DFT results

tetragonal SrCaTi2N4 [P4mm, no. 99] was studied in DFT (r2SCAN) (remark: signs depend on the cell's orientation), where its piezo coefficient d15 equals -21.0 pC/N, its piezo coefficient d31 equals -0.7 pC/N and its piezo coefficient d33 equals 1.3 pC/N. Within DFT (r2SCAN), monoclinic ZrTi2O6 [Cm, no. 8] (remark: signs depend on the cell's orientation) is found to have a piezo coefficient d31 of -1.5 pC/N, a piezo coefficient d32 of 1.5 pC/N, a piezo coefficient d33 of 4.9 pC/N and a piezo coefficient d35 of 9.4 pC/N. Within r2SCAN+rVV10 and r2SCAN, cubic GeAs4Se8 [F-43m, no. 216] (remark: signs depend on the cell's orientation) is found to have a piezo coefficient d14 of -23.2 pC/N. Within DFT (r2SCAN), orthorhombic Zn3CrN4 [Pmn21, no. 31] (remark: signs depend on the cell's orientation) is found to have a piezo coefficient d15 of 2.5 pC/N, a piezo coefficient d24 of 7.1 pC/N, a piezo coefficient d31 of 2.7 pC/N, a piezo coefficient d32 of 1.4 pC/N and a piezo coefficient d33 of -3.7 pC/N. AgInGeS4 [I-4] was studied in r2SCAN+rVV10 and r2SCAN (remark: signs depend on the cell's orientation), where its piezo coefficient d14 equals -10.6 pC/N, its piezo coefficient d15 equals -3.3 pC/N, its piezo coefficient d31 equals 3.7 pC/N and its piezo coefficient d36 equals -21.4 pC/N. Within DFT (r2SCAN), Ag3Cu3P2S8 [P1] (remark: signs depend on the cell's orientation) is found to have a piezo coefficient d21 of -0.2 pC/N, a piezo coefficient d22 of 1.5 pC/N, a piezo coefficient d23 of -1.0 pC/N, a piezo coefficient d24 of -1.3 pC/N, a piezo coefficient d25 of -0.3 pC/N and a piezo coefficient d26 of -6.8 pC/N. Within DFT (r2SCAN), cubic ZnBe3Se4 [P-43m, no. 215] (remark: signs depend on the cell's orientation) is found to have a piezo coefficient d14 of -3.0 pC/N. triclinic MgGa2Te3Se [P1, no. 1] was studied in r2SCAN+rVV10 and r2SCAN (remark: signs depend on the cell's orientation), where its piezo coefficient d21 equals -1.3 pC/N, its piezo coefficient d22 equals 1.6 pC/N, its piezo coefficient d23 equals -0.2 pC/N, its piezo coefficient d24 equals -0.1 pC/N, its piezo coefficient d25 equals -3.0 pC/N and its piezo coefficient d26 equals 0.0 pC/N. Within r2SCAN+rVV10 and r2SCAN, orthorhombic Cs2Ag2ZrTe4 [C222, no. 21] (remark: signs depend on the cell's orientation) is found to have a piezo coefficient d14 of 1.5 pC/N, a piezo coefficient d25 of 6.4 pC/N and a piezo coefficient d36 of 1.7 pC/N. Within r2SCAN and HSE06, wurtz-stannite Cu2FeSiS4 (remark: signs depend on the cell's orientation) is found to have a piezo coefficient d15 of 0.3 pC/N, a piezo coefficient d24 of -2.2 pC/N, a piezo coefficient d31 of -1.6 pC/N, a piezo coefficient d32 of -1.0 pC/N and a piezo coefficient d33 of 2.2 pC/N. tetragonal Ti3Pt4Sb4 [I-42m, no. 121] was studied in DFT (r2SCAN) (remark: signs depend on the cell's orientation), where its piezo coefficient d14 equals -5.1 pC/N and its piezo coefficient d36 equals -4.4 pC/N. tetragonal PdSi3P4 [I-42m, no. 121] was studied in DFT (r2SCAN) (remark: signs depend on the cell's orientation), where its piezo coefficient d14 equals 9.6 pC/N and its piezo coefficient d36 equals 11.3 pC/N. Within DFT (r2SCAN), monoclinic KLiN2H4S2O6 [P21, no. 4] (remark: signs depend on the cell's orientation) is found to have a piezo coefficient d34 of 0.9 pC/N and a piezo coefficient d36 of 2.5 pC/N. tetragonal MgGa2Te4 [I-42m, no. 121] was studied in r2SCAN+rVV10 and r2SCAN (remark: signs depend on the cell's orientation), where its piezo coefficient d14 equals -4.9 pC/N and its piezo coefficient d36 equals -4.1 pC/N. Within r2SCAN+rVV10 and r2SCAN, tetragonal Be(H2PO2)2 [P41212, no. 92] (remark: signs depend on the cell's orientation) is found to have a piezo coefficient d14 of 1.8 pC/N. Within DFT (r2SCAN), monoclinic BaS3O9 [P21, no. 4] (remark: signs depend on the cell's orientation) is found to have a piezo coefficient d34 of 12.4 pC/N and a piezo coefficient d36 of -6.8 pC/N. Within r2SCAN+rVV10 and r2SCAN, triclinic BaAg2SnTeSe3 [P1, no. 1] (remark: signs depend on the cell's orientation) is found to have a piezo coefficient d21 of 1.0 pC/N, a piezo coefficient d22 of 5.2 pC/N, a piezo coefficient d23 of -1.4 pC/N, a piezo coefficient d24 of -3.8 pC/N, a piezo coefficient d25 of -0.6 pC/N and a piezo coefficient d26 of -7.0 pC/N. Within DFT (r2SCAN), orthorhombic Zn2AlO2N [Cmc21, no. 36] (remark: signs depend on the cell's orientation) is found to have a piezo coefficient d15 of 7.8 pC/N, a piezo coefficient d24 of 6.5 pC/N, a piezo coefficient d31 of 3.5 pC/N, a piezo coefficient d32 of 2.9 pC/N and a piezo coefficient d33 of -5.2 pC/N. Within r2SCAN and PBEsol+U, monoclinic Zn2MnSe3 [Cc, no. 9] (remark: signs depend on the cell's orientation) is found to have a piezo coefficient d31 of -0.3 pC/N, a piezo coefficient d32 of -0.4 pC/N, a piezo coefficient d33 of 0.7 pC/N and a piezo coefficient d35 of 0.3 pC/N. defect chalcopyrite CdGa2Te4 [I-4, no. 82] was studied in r2SCAN+rVV10 and r2SCAN (remark: signs depend on the cell's orientation), where its piezo coefficient d14 equals 3.7 pC/N, its piezo coefficient d15 equals 0.2 pC/N, its piezo coefficient d31 equals 0.9 pC/N and its piezo coefficient d36 equals 4.9 pC/N. Within DFT (r2SCAN), YInTeO6 [P312] (remark: signs depend on the cell's orientation) is found to have a piezo coefficient d14 of -1.0 pC/N and a piezo coefficient d22 of 1.5 pC/N. Within DFT (r2SCAN), tetragonal AgCu2PS4 [I-42m, no. 121] (remark: signs depend on the cell's orientation) is found to have a piezo coefficient d14 of -11.8 pC/N and a piezo coefficient d36 of -3.5 pC/N. CuInSiSe4 [I-4] was studied in r2SCAN+rVV10 and r2SCAN (remark: signs depend on the cell's orientation), where its piezo coefficient d14 equals 3.5 pC/N, its piezo coefficient d15 equals 2.3 pC/N, its piezo coefficient d31 equals 3.7 pC/N and its piezo coefficient d36 equals 12.5 pC/N. AgAl3As2Se2 [P-4m2] was studied in DFT (r2SCAN) (remark: signs depend on the cell's orientation), where its piezo coefficient d15 equals 2.8 pC/N and its piezo coefficient d31 equals 0.6 pC/N. monoclinic Ge2Ta2O8(SO4) [Cc, no. 9] was studied in DFT (r2SCAN) (remark: signs depend on the cell's orientation), where its piezo coefficient d31 equals -2.3 pC/N, its piezo coefficient d32 equals -0.9 pC/N, its piezo coefficient d33 equals 1.3 pC/N and its piezo coefficient d35 equals 4.3 pC/N. tetragonal Zr2TiPt4Sb4 [I-42m, no. 121] was studied in DFT (r2SCAN) (remark: signs depend on the cell's orientation), where its piezo coefficient d14 equals -1.5 pC/N and its piezo coefficient d36 equals -0.7 pC/N. triclinic FeW3(PO4)6 [P1, no. 1] was studied in r2SCAN+U and HSE06 (remark: signs depend on the cell's orientation), where its piezo coefficient d31 equals 1.9 pC/N, its piezo coefficient d32 equals 1.6 pC/N, its piezo coefficient d33 equals -2.6 pC/N, its piezo coefficient d34 equals 1.2 pC/N, its piezo coefficient d35 equals -0.6 pC/N and its piezo coefficient d36 equals -0.2 pC/N. Within r2SCAN+rVV10 and r2SCAN, orthorhombic Ag2GeTeS2 [Imm2, no. 44] (remark: signs depend on the cell's orientation) is found to have a piezo coefficient d15 of -6.2 pC/N, a piezo coefficient d24 of 16.0 pC/N, a piezo coefficient d31 of -7.6 pC/N, a piezo coefficient d32 of 5.7 pC/N and a piezo coefficient d33 of 3.3 pC/N. monoclinic Pb3Zr2TiO9 [Cm, no. 8] was studied in DFT (r2SCAN) (remark: signs depend on the cell's orientation), where its piezo coefficient d31 equals 47.1 pC/N, its piezo coefficient d32 equals 5.8 pC/N, its piezo coefficient d33 equals -52.2 pC/N and its piezo coefficient d35 equals 36.0 pC/N. Cu6SnWS8 [F-43m] was studied in DFT (r2SCAN) (remark: signs depend on the cell's orientation), where its piezo coefficient d14 equals 1.1 pC/N. trigonal La3Ga5HfO14 [P321, no. 150] was studied in DFT (r2SCAN) (remark: signs depend on the cell's orientation), where its piezo coefficient d11 equals -2.5 pC/N and its piezo coefficient d14 equals 3.7 pC/N. tetragonal AgIn4AlTe8 [P-42m, no. 111] was studied in r2SCAN+rVV10 and r2SCAN (remark: signs depend on the cell's orientation), where its piezo coefficient d14 equals -8.0 pC/N and its piezo coefficient d36 equals -8.9 pC/N.